* Ba3In4O9 in R32: strained cells' stresses (r2SCAN+rVV10) longitudinal modulus, as AMSET was given it 191 GPa
* Ba3Bi4 in P213, temperature: 300, bands: hse06, carriers: holes, doping: 19: strained cells' stresses (r2SCAN+rVV10) longitudinal modulus, as AMSET was given it 42 GPa
* Tl2CuCdScTe4 in P3m1, temperature: 600, bands: hse06, carriers: holes, doping: 19: strained cells' stresses (r2SCAN) longitudinal modulus, as AMSET was given it 58 GPa